DFT results

| Crystal | Space group | System | Method | Result |
|---|---|---|---|---|
| TiHf3C2N2 | Pmm2, orthorhombic | on the lattice of Hf3ZrC2N2 | LDA+SOC | near-Fermi-level density of states (DOS, window half-width ≈ 0.2 eV) 0.249 states/eV per atom |
| Au2BaGeSe4 | I222, orthorhombic | - | r²SCAN+rVV10 | cell volume per atom 27.6 Å³ per atom |